1. NiSi (nickel monosilicide) (F$\bar{4}$3m, No. 216): GGA-PBE cell volume V (Z = 4) 136.5 Å³, volume per atom 17.06 Å³
2. AgInTe2 (R3m): GGA-PBEsol conventional cell volume (hexagonal axes, Z = 3) 397.4 Å³
3. Y4SbAs2 (Cmcm): r2SCAN+rVV10 volume of the unit cell 756.6 Å³, number of formula units Z 4
4. Ta$_2$SSe$_3$ (P3m1, No. 156): PBE+D3(BJ) unit cell volume 122.1 Å³, number of atoms in the cell 6, volume per atom 20.35 Å³
5. HfSnN$_2$F$_2$ (P$\bar{4}$m2, No. 115): TPSS cell volume V (Z = 1) 71.67 Å³
6. Hf$_2$ZrGe$_2$O$_{10}$ (R3m, No. 160): PET-OMat-S (machine-learned potential) conventional cell volume (hexagonal axes, Z = 3) 467.6 Å³
7. PH$_4$Br (phosphonium bromide) (P4/nmm, No. 129): rVV10 unit cell volume 155.4 Å³, number of atoms in the cell 12
8. Ir$_5$Pt (P4/mmm, No. 123): SevenNet-l3i5 (machine-learned potential) volume of the unit cell (Z = 1) 88.78 Å³